First-principles data

Compound; Symmetry; Theory; Result
Rb2Te5; C2/m; DFT-PBEsol; "unit cell volume (Z = 2) 529.5 Å³; volume per atom 37.82 Å³"
BaBr6Ir; #166; DFT-r2SCAN; "unit cell volume (hexagonal axes, 24 atoms) 730.9 Å³; volume per atom 30.45 Å³"
Ge7S2SeTe4; #160; DFT-r2SCAN; unit cell volume (hexagonal axes, Z = 3) 1059 Å³
K2PdH2; I4/mmm; PET-OMat-S (machine-learned potential); "unit cell volume 213.4 Å³; number of atoms in the cell 10"
F4Sn; #141; DFT-r2SCAN; unit cell volume (Z = 4) 235.8 Å³
YCu; Pm-3m; DFT (LDA); unit cell volume (2 atoms) 38.57 Å³
F2K3NaO6P2; #164; DFT-HSE06; unit cell volume (14 atoms) 215.5 Å³
FeRu4Zn2Ge; P4/mmm; DFT-r2SCAN; unit cell volume (8 atoms) 105.4 Å³
NbMoRu2Co2; Cm; SevenNet-l3i5 (machine-learned potential); "unit cell volume 328.5 Å³; number of atoms in the cell 24"
Pt2Se3Tl; #164; r2SCAN+rVV10; "unit cell volume 276.2 Å³; number of atoms in the cell 12; volume per atom 23.02 Å³"
C5H8Se3; #15; SevenNet-l3i5+D3(BJ) (machine-learned potential); "unit cell volume (Z = 4) 823.1 Å³; volume per atom 12.86 Å³"
Rh4Pt4Sn; I4/mmm; DFT-r2SCAN; "unit cell volume 269.8 Å³; number of formula units Z 2"